Calculated properties

Compound	Space group	Case	Method	Four-phonon scattering fraction for heat-carrying modes at 300 K from the Boltzmann transport equation with r2SCAN+U [%]	Phonon mean free path at 50% cumulative lattice thermal conductivity at 300 K (BTE, r2SCAN+U) [nm]
cubic MgFe2O4	Fd-3m	temperature: 300	r2SCAN+U	5.1	146.3